Simulation summary

Q: What does r²SCAN+rVV10 give for Y8ZnP3Te4 (R-3m, rhombohedral)?
A: The ρ × λ (worst axis) is 43.4 ×10⁻¹⁶ Ω m².

Task: estimate the r²SCAN result for Y3Pt4Al7 (C2/m, monoclinic).
Answer: ρ × λ (worst axis) 42.6 ×10⁻¹⁶ Ω m²

Q: What does r²SCAN give for Fe14CoGe (Cmmm, orthorhombic)?
A: The ρ × λ (worst axis) is 15.8 ×10⁻¹⁶ Ω m² and the current spin polarization is 66 %.

Q: What does r²SCAN give for Na2CuZnF8 (Cmmm, orthorhombic)?
A: The ρ × λ (worst axis) is 293 ×10⁻¹⁶ Ω m² and the current spin polarization is 100 %.

Q: What does r²SCAN give for Ir2Pt (P-3m1)?
A: The ρ × λ (worst axis) is 5.74 ×10⁻¹⁶ Ω m².

Q: What does r²SCAN give for BaRhZn2In (P4/mmm)?
A: The ρ × λ (worst axis) is 35.1 ×10⁻¹⁶ Ω m².

Q: What does r²SCAN give for ordered Hf0.5Zr1.5Si (Fmm2, orthorhombic)?
A: The ρ × λ (worst axis) is 30.0 ×10⁻¹⁶ Ω m².

Q: What does r²SCAN give for Pd8AgZn2 (C2/m, monoclinic)?
A: The ρ × λ (worst axis) is 17.7 ×10⁻¹⁶ Ω m².

Q: What does r²SCAN give for CeAg2UO2Se2 (P4mm, tetragonal)?
A: The ρ × λ (worst axis) is 217 ×10⁻¹⁶ Ω m² and the current spin polarization is 40 %.

Task: estimate the r²SCAN result for MoCu5 (P4/mmm, tetragonal).
Answer: ρ × λ (worst axis) 12.8 ×10⁻¹⁶ Ω m²

Q: What does r²SCAN give for TiPt9Al2 (P4/mmm, tetragonal)?
A: The ρ × λ (worst axis) is 15.1 ×10⁻¹⁶ Ω m².

Task: estimate the r²SCAN result for Ba2AuGeSi2 (Fmmm, orthorhombic).
Answer: ρ × λ (worst axis) 164 ×10⁻¹⁶ Ω m²

Task: estimate the r²SCAN result for Chevrel-phase LaMo6Se8.
Answer: ρ × λ (worst axis) 94.0 ×10⁻¹⁶ Ω m² and current spin polarization -21 %

Q: What does r²SCAN give for Y3Rh8Pd (R3m, rhombohedral)?
A: The ρ × λ (worst axis) is 14.0 ×10⁻¹⁶ Ω m² and the current spin polarization is 15 %.

Task: estimate the r²SCAN result for CaPtZn2 (Pnma).
Answer: ρ × λ (worst axis) 26.1 ×10⁻¹⁶ Ω m²

Q: What does r²SCAN give for ZrBe2 (P6/mmm, hexagonal)?
A: The ρ × λ (worst axis) is 12.4 ×10⁻¹⁶ Ω m².

Task: estimate the r²SCAN result for TiMnP (Pnma).
Answer: ρ × λ (worst axis) 66.0 ×10⁻¹⁶ Ω m² and current spin polarization -55 %

Task: estimate the r²SCAN result for Ti2Pt9Ge (P4/mmm, tetragonal).
Answer: ρ × λ (worst axis) 47.0 ×10⁻¹⁶ Ω m²

Task: estimate the r²SCAN result for Pd7GaAs2Te2 (I4/mmm, tetragonal).
Answer: ρ × λ (worst axis) 61.3 ×10⁻¹⁶ Ω m²

Q: What does r²SCAN give for Hf2Co2Ir (P4/mbm)?
A: The ρ × λ (worst axis) is 17.5 ×10⁻¹⁶ Ω m².

Task: estimate the r²SCAN result for Hf6Sn2Si (P-62m, hexagonal).
Answer: ρ × λ (worst axis) 71.5 ×10⁻¹⁶ Ω m²

Q: What does r²SCAN give for Sc3RuB7 (Cmcm, orthorhombic)?
A: The ρ × λ (worst axis) is 42.9 ×10⁻¹⁶ Ω m².

Task: estimate the r²SCAN result for Sr2Cu15Zn2 (R-3m, rhombohedral).
Answer: ρ × λ (worst axis) 15.8 ×10⁻¹⁶ Ω m²

Q: What does r²SCAN give for Sr2PtSi3 (P6/mmm, hexagonal)?
A: The ρ × λ (worst axis) is 32.0 ×10⁻¹⁶ Ω m².

Task: estimate the r²SCAN result for Rh2CuAl8 (C2/m, monoclinic).
Answer: ρ × λ (worst axis) 23.6 ×10⁻¹⁶ Ω m²

Task: estimate the r²SCAN result for Hf6PdC4 (Cmcm, orthorhombic).
Answer: ρ × λ (worst axis) 73.0 ×10⁻¹⁶ Ω m²

Task: estimate the r²SCAN result for Sr3CuGa3 (C2/m).
Answer: ρ × λ (worst axis) 65.5 ×10⁻¹⁶ Ω m²

Task: estimate the r²SCAN result for ScWRu2 (P4/mmm, tetragonal).
Answer: ρ × λ (worst axis) 23.7 ×10⁻¹⁶ Ω m²

Task: estimate the r²SCAN result for FeNiPt4 (Cmmm, orthorhombic).
Answer: ρ × λ (worst axis) 12.2 ×10⁻¹⁶ Ω m² and current spin polarization 43 %

Task: estimate the r²SCAN result for Ca2RhGe (Amm2, orthorhombic).
Answer: ρ × λ (worst axis) 85.7 ×10⁻¹⁶ Ω m²

Q: What does r²SCAN give for Ca3AgAl3Ge2 (P-62m, hexagonal)?
A: The ρ × λ (worst axis) is 43.6 ×10⁻¹⁶ Ω m².

Task: estimate the r²SCAN result for Sc2ZnAs (Amm2, orthorhombic).
Answer: ρ × λ (worst axis) 28.8 ×10⁻¹⁶ Ω m²